Q: What does r²SCAN+rVV10 with HSE06 band edges give for the interface between Y(0001) and lithiophosphate-type Li3PO4(010)?
A: The electron Schottky barrier is 2.64 eV.